Computed values

C9H6N12S4Zn4 (R3m) / r²SCAN+rVV10 / avg. on-site spring constant k of Zn: 169 N/m / avg. on-site spring constant k of C: 845 N/m / avg. on-site spring constant k of N: 649 N/m / avg. on-site spring constant k of H: 234 N/m / avg. on-site spring constant k of S: 215 N/m